First-principles data

Q: What does PBE+D3(BJ) give for BiAsPI (space group No. 156)?
A: The unit-cell volume (Z = 3) is 315.7 Å³.